Formula	Symmetry	Case	Theory	Remark	Result
Al3Sr4Ba2Sb3O18	I4/mmm, #139	-	DFT (r2SCAN)	-	bulk modulus 171 GPa
Fe2MgCuBa2F14	C2/c, #15	-	r2SCAN+U	-	electrons per atom (filled shells, F 2p) 5.7; band centre from the valence band top (filled shells, F 2p) -2.63 eV
Na3As	P63cm, #185	-	DD-r2SCANH with spin-orbit coupling	-	excess of the least direct gap over the band gap by DD-r2SCANH 0.00 eV
Bi9YBa10O30	P-1, #2	-	DFT (r2SCAN)	-	electron effective mass 0.74 m_e
PbSnO3/BaTi0.5Sn0.5O3 interface (substrate: PbSnO3(001))	-	-	a dielectric-dependent hybrid+SOC	this method failed a lab check: barrier for electrons	electron barrier from the first layer into the second 1.014 eV
a-Sn0.7Si0.3O2/GaN	-	-	r2SCAN with hybrid band edges	a learned potential made the glass; this method failed a lab check: barrier for electrons	electron barrier -0.369 eV
2H-MoSe2	P63/mmc, #194	holes	r2SCAN+SOC	The undoped crystal's own electrons and holes change the coefficient by 10 μV/K or more up to 10¹⁸ per cm³ at 900 K, and the second set's often at heavier doping and lower temperature too. Those values hang on the gap, and on giving electrons and holes the same relaxation time. r2SCAN usually makes a gap too narrow. HSE06 gives these bands a gap of 1.37 eV	highest power factor over relaxation time (300 K) 5.5 ×10¹⁰ W/(m K² s); highest power factor over relaxation time (600 K) 19 ×10¹⁰ W/(m K² s); highest power factor over relaxation time (900 K) 37 ×10¹⁰ W/(m K² s)
C6H8N4O2	P21/c, #14	-	r2SCAN+rVV10	-	electron density of states mass 8.3 m_e; effective density of conduction states at 300 K 6e+20 per cm³; distance to the next conduction band 0.00 eV; hole mass 2.4 m_e; hole density of states mass 3.7 m_e; effective density of valence states at 300 K 1.8e+20 per cm³
Hf2CN4	P-3m1, #164	(0001)-plane biaxial strain: +3%, cell clamped out of plane	hybrid DFT (HSE06)	doubtful	energy relative to the unstrained cell 25.56 meV/atom
GeSb2Te4(0001) (R-3m)/CaCd2P2(0001) (P-3m1) junction	-	-	r2SCAN+rVV10	-	work of separation 0.47 J/m²; shortest distance across 3.02 Å; interface dipole 0.08 eV
La3NiFeS7	P63	-	DFT (r2SCAN)	-	Neel temperature 124 K; Curie Weiss temperature -126 K; fastest magnon speed 11 km/s
CdMg4Te5	I-4m2, #119	-	DFT (PBEsol)	-	elastic Debye temperature 176.5 K